Calculated properties

## LiCuAuSi (space group F-43m)
r²SCAN results
cell volume (16 atoms): 213.1 Å³
volume per atom: 13.32 Å³

## TiBe4PbO7 (space group F-43m, No. 216)
r²SCAN results
unit-cell volume (Z = 4): 460.2 Å³
volume per atom: 8.850 Å³

## AlGaO3 (space group R3c, No. 161)
SevenNet-l3i5 (machine-learned potential) results
unit cell volume (hexagonal axes, Z = 6): 281.3 Å³

## PdAuTa6 (space group Pm-3, No. 200)
EAM (force field) results
cell volume (Z = 1): 149.2 Å³
volume per atom: 18.65 Å³